Calculated properties

## Tb5CuBi3 intermetallic (P-62m)
r²SCAN+rVV10 results
largest local spin moment inside an atomic sphere, neglecting 4f moments: 0.16 μB

## TbCoSi (Pnma)
r²SCAN results
largest local spin moment inside an atomic sphere, neglecting 4f moments: 1.04 μB
average spin splitting in the highest 1 eV of occupied states: 0.047 eV
mean spin splitting ⟨ΔEs⟩ of the empty bands (lowest 1 eV): 0.081 eV
maximum current spin polarization: 15 %
energy of the lowest competing magnetic order relative to the lowest altermagnetic order: 6.8 meV per magnetic atom

## erbium nickel gallium sulfide (Er3NiGaS7) (P6_3)
r²SCAN results
largest local spin moment inside an atomic sphere, neglecting 4f moments: 1.36 μB
average spin splitting in the highest 1 eV of occupied states: 0.026 eV
mean spin splitting ⟨ΔEs⟩ of the empty bands (lowest 1 eV): 0.013 eV
energy of the lowest competing magnetic order relative to the lowest altermagnetic order: -0.1 meV per magnetic atom